First-principles data

Task: estimate the r2SCAN+rVV10 result for Hg3TlO2F3 (space group Cmc21, no. 36).
Answer: unit-cell volume 591.1 Å³ and number of atoms in the cell 36

Q: What does PBEsol give for ordered Sn0.5Ge0.5S0.75Se0.25 (space group Cm, no. 8)?
A: The unit-cell volume is 358.1 Å³, the number of atoms in the cell is 16 and the volume per atom is 22.38 Å³.

Q: What does r2SCAN+rVV10 give for Zn2Ti3N (space group P4132, no. 213)?
A: The unit-cell volume (24 atoms) is 315.1 Å³.

Task: estimate the r2SCAN result for Pd15Se2 (space group Pmmm, no. 47).
Answer: unit-cell volume 279.1 Å³ and number of atoms in the cell 17

Task: estimate the PBEsol result for HfSnGe2O7 (space group C2, no. 5).
Answer: unit-cell volume (22 atoms) 298.4 Å³

Task: estimate the Stillinger-Weber (force field) result for ordered CdS0.75Se0.25 (space group Pm, no. 6).
Answer: unit-cell volume (8 atoms) 204.2 Å³ and volume per atom 25.52 Å³

Task: estimate the r2SCAN+U result for Al3FeO6 (space group Pc, no. 7).
Answer: unit-cell volume 178.2 Å³, number of formula units Z 2 and volume per atom 8.910 Å³

Task: estimate the r2SCAN result for CdNa2GeO4 (space group Pc, no. 7).
Answer: unit-cell volume (Z = 2) 232.8 Å³

Q: What does r2SCAN give for TaCaGe (space group P4/nmm, no. 129)?
A: The unit-cell volume (6 atoms) is 131.7 Å³ and the volume per atom is 21.95 Å³.

Q: What does PET-OMAD-S (machine-learned potential) give for In2GaAlO4 (space group P-31m)?
A: The unit-cell volume (24 atoms) is 294.3 Å³.

Task: estimate the r2SCAN result for Al8Ga2Cr (space group C2/m, no. 12).
Answer: unit-cell volume 345.6 Å³, number of formula units Z 2 and volume per atom 15.71 Å³

Task: estimate the MACE-MPA-0 (machine-learned potential) result for Sn4PdNiFe2Ta4 (space group I-4, no. 82).
Answer: unit-cell volume (Z = 2) 435.2 Å³